Computed values

According to r2SCAN+rVV10, CaSb3Se6 (P2_1/m, #11) has an elastic stiffness C46 of 5.8 GPa.

According to DFT (r2SCAN), NaClO4·H2O (C2/c) has an elastic stiffness C44 of 5.9 GPa, an elastic stiffness C55 of 11.0 GPa, an elastic stiffness C66 of 9.0 GPa, an elastic stiffness C15 of -2.6 GPa, an elastic stiffness C25 of -5.6 GPa and an elastic stiffness C35 of -3.0 GPa.

According to r2SCAN+rVV10, C7H5N3O2 (P-1) has an elastic stiffness C11 of 17.7 GPa, an elastic stiffness C12 of 9.5 GPa, an elastic stiffness C13 of 9.8 GPa, an elastic stiffness C22 of 16.2 GPa, an elastic stiffness C23 of 18.4 GPa and an elastic stiffness C33 of 53.5 GPa.

According to DFT (r2SCAN), scheelite-type AgO4Re has an elastic stiffness C16 of 0.7 GPa.

According to r2SCAN+U and HSE06, CoGeIn2O6 (R3, #146) has an elastic stiffness C11 of 319 GPa, an elastic stiffness C12 of 163 GPa, an elastic stiffness C13 of 101 GPa, an elastic stiffness C33 of 226 GPa, an elastic stiffness C44 of 63.9 GPa and an elastic stiffness C14 of 14.4 GPa.

At the r2SCAN+rVV10 and r2SCAN level, Se4SnSr3 (Pmm2, #25) shows an elastic stiffness C11 of 84.1 GPa, an elastic stiffness C12 of 14.2 GPa, an elastic stiffness C13 of 38.9 GPa, an elastic stiffness C22 of 112 GPa, an elastic stiffness C23 of 12.9 GPa and an elastic stiffness C33 of 76.0 GPa.

At the DFT (r2SCAN) level, Li7Sn3 (P2_1/m, #11) shows an elastic stiffness C46 of 7.8 GPa.

At the r2SCAN+rVV10 level, Bi4HfZr (I422, #97) shows an elastic stiffness C11 of 154 GPa, an elastic stiffness C12 of 41.6 GPa, an elastic stiffness C13 of 59.3 GPa, an elastic stiffness C33 of 123 GPa, an elastic stiffness C44 of 32.4 GPa and an elastic stiffness C66 of 47.4 GPa.

According to r2SCAN+rVV10, Br5La2 (P2_1/m, #11) has an elastic stiffness C44 of 19.6 GPa, an elastic stiffness C55 of 18.4 GPa, an elastic stiffness C66 of 16.8 GPa, an elastic stiffness C15 of -1.7 GPa, an elastic stiffness C25 of -2.4 GPa and an elastic stiffness C35 of -9.2 GPa.

According to DFT (r2SCAN), AgGa2Hf (P4/mmm, #123) has an elastic stiffness C11 of 174 GPa, an elastic stiffness C12 of 97.3 GPa, an elastic stiffness C13 of 84.7 GPa, an elastic stiffness C33 of 188 GPa, an elastic stiffness C44 of 64.9 GPa and an elastic stiffness C66 of 69.4 GPa.

At the DFT (r2SCAN) level, Au2F12Mg (C2/c, #15) shows an elastic stiffness C11 of 65.2 GPa, an elastic stiffness C12 of 25.4 GPa, an elastic stiffness C13 of 18.4 GPa, an elastic stiffness C22 of 46.9 GPa, an elastic stiffness C23 of 12.6 GPa and an elastic stiffness C33 of 43.6 GPa.

According to DFT (r2SCAN), PSc4SeTe2 (P2/m, #10) has an elastic stiffness C11 of 140 GPa, an elastic stiffness C12 of 41.0 GPa, an elastic stiffness C13 of 50.8 GPa, an elastic stiffness C22 of 144 GPa, an elastic stiffness C23 of 52.6 GPa and an elastic stiffness C33 of 137 GPa.